DFT results

orthorhombic AuGaSe2 (Ibam) by r²SCAN+rVV10 => unit-cell volume (16 atoms) 383.4 Å³
La12Ni5Sn2 (Imm2) by r²SCAN => unit cell volume 1114 Å³, number of atoms in the cell 38, volume per atom 29.31 Å³
tetragonal Pb5S3Te2 (I-4m2) by rVV10 => conventional cell volume 718.9 Å³, number of formula units Z 2
cubic Y3InB (Pm-3m) by r²SCAN => volume of the conventional unit cell 128.7 Å³, number of formula units Z 1, volume per atom 25.74 Å³
tetragonal V2Ru3In (P4/mmm) by PBEsol => volume of the conventional unit cell 85.20 Å³, number of formula units Z 1
hexagonal ordered Al0.25In0.75 (P63/mmc) by vdW-DF-C09 => unit cell volume 194.2 Å³, number of atoms in the cell 8
CTe2 (Pbcn) by HSE06+D3 => volume of the conventional unit cell (Z = 4) 464.0 Å³, volume per atom 38.66 Å³
orthorhombic Ag10NiPdSn4 (Fmm2) by PBEsol => unit-cell volume 1114 Å³, number of atoms in the cell 64
double perovskite Cs2AgInF6 (Fm-3m) by PBE0 => volume of the conventional unit cell 765.6 Å³, number of atoms in the cell 40
KMnScF6 (P4/nmm) by r²SCAN+U => volume of the conventional unit cell (18 atoms) 280.6 Å³
Zn3SeTe2 (P63mc) by PBEsol => conventional cell volume 313.1 Å³, number of atoms in the cell 12, volume per atom 26.09 Å³
monoclinic Po3TeSe8 (C2) by rVV10 => unit cell volume 712.0 Å³, number of formula units Z 2
hexagonal Al2NiSi (P63/mmc) by r²SCAN+rVV10 => cell volume (Z = 2) 110.5 Å³
monoclinic Te2PbO6 (P21/c) by MACE-MPA-0 (machine-learned potential) (remark: doubtful: it relaxed to a cell whose proportions differ from the given one's by over 8%) => unit cell volume (18 atoms) 320.7 Å³
MgCdZn2O4 (Amm2) by SevenNet-l3i5 (machine-learned potential) => cell volume 225.0 Å³, number of formula units Z 2
trigonal Sn2GeSi (P3m1) by GFN1-xTB (tight binding) => unit cell volume 110.5 Å³, number of formula units Z 1